DFT results

Q: What does r2SCAN give for tetragonal GeNa2O6U [P4_2/m]?
A: The nearest neighbours (Ge–O) is 1.76 Å, the nearest neighbours (U–O) is 1.83 Å and the nearest neighbours (Na–O) is 2.13 Å.

Q: What does r2SCAN+rVV10 give for trigonal O8Re2Zn [P-3m1] (remark: has imaginary modes; without LO-TO splitting)?
A: The highest zone-center phonon is 1051 cm-1.

Q: What does LDA give for rhombohedral Ca4GeNi4Si3 [R3] (+4.5% (0001) biaxial strain, out-of-plane dimension fixed)?
A: The computed band gap is 0.00 eV.

Q: What does SCAN give for hexagonal Cu2ILa2 [P-6m2]?
A: The volume is 27.3 Å³/atom.

Task: estimate the r2SCAN+U result for tetragonal FeO8SnSr4 [P4/mmm].
Answer: computed band gap with spin-orbit coupling 0.00 eV

Task: estimate the HSE06 result for Cu on Si's site in amorphous Si2N2O (remark: this method missed its lab check in oxides; a learned potential made the glass; only 3 of 6 sites gave a value).
Answer: standard deviation over sites of the vertical level above valence band (charge -1 to 0) 0.06 eV

Q: What does r2SCAN+SOC give for C substituting for N (next to 6 Nb) in Nb3MoN4 [P-6m2] (1 in 16)?
A: The substitution energy is 1.09 eV.

Task: estimate the r2SCAN result for tetragonal AsB2P [P-4m2] (evaluated at temperature T = 600 K).
Answer: lattice thermal conductivity within one 100 nm grain (a) 59 W/(m K), lattice thermal conductivity within one 100 nm grain (b) 59 W/(m K) and lattice thermal conductivity within one 100 nm grain (c) 36 W/(m K)

Q: What does r2SCAN with HSE06 band edges give for a Ti vacancy defect in orthorhombic O15Pb5Ti3Zr2 [Pmm2] (Wyckoff site 2h, x = 0.5, y = 0.31, z = 0.45, growth conditions giving the lowest defect formation energy)?
A: The formation energy with Fermi level in mid gap is 0.11 eV.

Q: What does PBEsol give for tetragonal GaIn4Sc6Sn [I4/mmm]?
A: The density of states within about 0.4 eV of the Fermi level is 0.910 states/eV per atom, the shear modulus (Hill average) is 40.51 GPa, the Young's modulus (Hill average) is 103.0 GPa, the highest zone-centre vibration of the computed cell is 254.6 cm⁻¹, the energy of mixing from Sc3In2Ga and Sc3In2Sn in the P4/mmm structure is 0.113 meV/atom and the Poisson's ratio (Hill average) is 0.271.

Task: estimate the r2SCAN+rVV10 result for Tl3IrCl6 [P21/c].
Answer: mean Bader basin volume (Tl) 30.2 Å³, mean Bader basin volume (Ir) 14.8 Å³ and mean Bader basin volume (Cl) 28.0 Å³

Q: What does r2SCAN give for cubic Co4Se8Sn [F-43m]?
A: The static dielectric constant is 18.4.